Computed values

Q: What does r2SCAN give for HfInNZr2 in P4/mmm?
A: The mean Bader atomic volume of hafnium is 17.4 Å³, the mean Bader atomic volume of zirconium is 16.5 Å³, the mean Bader atomic volume of indium is 28.3 Å³ and the mean Bader atomic volume of nitrogen is 12.2 Å³.

Task: estimate the r2SCAN with HSE06 band edges result for interstitial F in CaInF5 in C2/c (in the growth that favours it most).
Answer: formation energy with the Fermi level at midgap -0.23 eV

Task: estimate the GW (G₀W₀@HSE06) result for AlAu2GaS4 in I222.
Answer: computed band-gap energy 2.04 eV

Task: estimate the r2SCAN+rVV10 and r2SCAN result for Na(CH4ON2)Cl·H2O in C2.
Answer: ν of the strongest IR band 3529 cm-1, intensity of the strongest IR band 1230 km/mol, sum of IR intensities 7914 km/mol and highest polar LO phonon frequency 3615 cm-1

Q: What does r2SCAN with HSE06 band edges give for a vacant strontium site (VSr) in Ga3O14SbSi2Sr3 in P321 (under the most favorable growth conditions for the defect)?
A: The formation energy with the Fermi level at midgap is 2.37 eV.

Q: What does r2SCAN + spin-orbit coupling give for Ag2Sn3Te4 in C2/m?
A: The r2SCAN+SOC band gap is 0.19 eV.

Q: What does HSE06 give for N4TiVZr2 in P3m1 (keeping the Zr2TiNbN4 lattice)?
A: The D(E) averaged from about 0.2 eV below to about 0.2 eV above E_F is 0.366 states/eV per atom.

Task: estimate the r2SCAN result for Ga2O7RaSb2 in R32.
Answer: formation energy -2.01 eV per atom

Task: estimate the r2SCAN+rVV10 shifted to the HSE06 gap result for C12H34B12N4 in P-1.
Answer: index of refraction at 589 nm along a principal axis tilted 28° from a 1.67, index of refraction at 53° to the b-axis for a wavelength of 589 nm 1.78 and refractive index at 589 nm at 5° to the c axis 1.80

Task: estimate the vdW-DF result for a neutral hydrogen interstitial defect (H_{i}) in NTeTi3 in Cmcm (supercell of 30 atoms).
Answer: D(E) averaged from about 0.4 eV below to about 0.4 eV above E_F 0.697 states/eV per atom

Task: estimate the r2SCAN+rVV10 result for rhombohedral NiS(02-21) on rhombohedral InBO3(10-11).
Answer: closest atomic contact across the interface 1.95 Å and interface dipole Δ 0.658 eV

Q: What does r2SCAN+rVV10 give for a neutral Cl vacancy in LuNb6Cl18 in R-3 (site 18f at 0.03 0.25 0.94, Cl-rich)?
A: The formation energy of the unrelaxed defect is 3.76 eV.

Task: estimate the r2SCAN+SOC result for the (1 0 0) surface plane of AgAuZr2 in I4/mmm (4.2 Å slab) (remark: doubtful).
Answer: D(E) averaged from about 0.2 eV below to about 0.2 eV above E_F 1.157 states/eV per atom

Task: estimate the HSE06 result for a neutral vacant copper site (VCu) (12-fold site) in Cu3Ga2Y in P63/mmc (supercell of 36 atoms).
Answer: D(E) averaged from about 0.4 eV below to about 0.4 eV above E_F 0.367 states/eV per atom

Q: What does r2SCAN give for Au2La8Si in C2/m?
A: The hyperbolic bandwidth is 0.00 eV and the ⟨ε_2^inter⟩ (800–2500 nm) is 51.

Q: What does r2SCAN+rVV10 give for caesium bismuth bromide (Cs3Bi2Br9) in P-3m1?
A: The formation energy is -1.42 eV per atom.

Task: estimate the r2SCAN result for AuPSc4Se2 in P2/m.
Answer: N_3d(E_F) of Sc in states/(eV·Sc atom) 0.85, N_5d(E_F) of Au in states/(eV·Au atom) 0.052, N_3p(E_F) of P in states/(eV·P atom) 0.066 and N_4p(E_F) of Se in states/(eV·Se atom) 0.071

Task: estimate the r2SCAN result for N3YZn3 in P63/mmc (evaluated at temperature T = 300 K).
Answer: third-order force as a percentage of the second-order force for classical thermal displacements 17, % of heat-carrying phonon scattering from 4ph processes 9 and coherences' conductivity κ_C as a percentage of total lattice thermal conductivity 5

Q: What does r2SCAN+rVV10 give for Ba2Zn2Sb3 in C2/m?
A: The mean Bader atomic volume of barium is 28.7 Å³, the mean Bader atomic volume of zinc is 18.8 Å³ and the mean Bader atomic volume of antimony is 41.3 Å³.

Q: What does PBEsol give for Ru3Si2W in P4/mmm?
A: The cell volume per atom is 13.0 Å^3/atom.

Task: estimate the r2SCAN result for the (1 1 0) surface plane of BaSn in Cmcm (top layer Ba, then Sn).
Answer: work function φ 1.56 eV

Task: estimate the r2SCAN+rVV10 result for amorphous Si0.649B0.351:H (6 at.% H, ρ = 2.066 g/cm³) (remark: a learned potential made the glass; this method failed its lab check; its conductivities tend to be low).
Answer: Allen–Feldman κ at 100 K 0.361 W/mK, Allen–Feldman κ at 150 K 0.483 W/mK, Allen–Feldman κ at 200 K 0.553 W/mK, Allen–Feldman κ at 250 K 0.595 W/mK, Allen–Feldman κ at 400 K 0.651 W/mK and Allen–Feldman κ at 500 K 0.666 W/mK

Task: estimate the r2SCAN result for GeHgLa in C2/m.
Answer: 5d-projected electron count per La site in the occupied bands 2.3, La 5d-band center vs. E_F (occupied states) -2.26 eV, 4f-projected electron count per La site in the occupied bands 0.2, La 4f-band center vs. E_F (occupied states) -1.89 eV, 5d-projected electron count per Hg site in the occupied bands 9.9 and Hg 5d-band center vs. E_F (occupied states) -7.59 eV

Task: estimate the r2SCAN with HSE06 band edges result for C on O's site in AgAlO2 in Pna21 (site 4a at 0.12 0.17 0.44).
Answer: unpaired electron number in the q = +2 state 0.00, unpaired electron number in the q = +1 state 1 and unpaired electron number in the q = -1 state 1

Q: What does r2SCAN+rVV10 give for CuZn(110) on top of tetragonal zirconia-structured ZrO2(101) (remark: this method failed a lab check: a work of adhesion's change between two substrates)?
A: The reversible work per unit area to separate the interface into two free surfaces is 0.74 J m-2, the adhesion energy W_ad (capped at twice the metal's surface energy) is 0.74 J m-2 and the Young–Dupré contact angle is 123 degrees.

Task: estimate the DD-r2SCANH result for SnO in Pmn21.
Answer: computed band-gap energy 2.51 eV
Measurements on SnO (P4/nmm) find a band gap of 0.7 eV (indirect, optical absorption).

Task: estimate the HSE06 result for AsBiMg2O6 in Cmcm.
Answer: computed band-gap energy 4.85 eV

Task: estimate the PBEsol result for Al3Fe2Mn in P4/mmm (at a pressure of 8 GPa).
Answer: frequency of the lowest Γ-point optical mode (negative values denote imaginary frequencies) 184.7 cm-1

Task: estimate the r2SCAN+rVV10 result for C32H30Mn2N2O10 in P-1.
Answer: Néel temperature T_N 1.1 K, T_MF 4.8 K, θ_CW -4.8 K, energy span of the magnon dispersion 0.46 meV and maximum spin wave speed c_max 0.25 km s⁻¹

Q: What does r2SCAN+rVV10 give for SiTeTi in P4/nmm?
A: The ⟨ε_2^inter⟩ (800–2500 nm) is 13.

Task: estimate the r2SCAN result for Bi2O6Te in Cmce (at a pressure of 6 GPa).
Answer: longest Te bond length in the first coordination shell 1.933 Å and volume strain ε_V -4.482 %

Q: What does r2SCAN + spin-orbit coupling give for AlAsBr6 in C2/m?
A: The SOC-induced valence-band spin splitting is 0.00 meV, the linear spin-splitting coefficient for holes is 0.00 eV Å, the energy separation of the spin-split conduction bands is 0.00 meV and the CB spin-splitting coefficient α is 0.00 eV Å.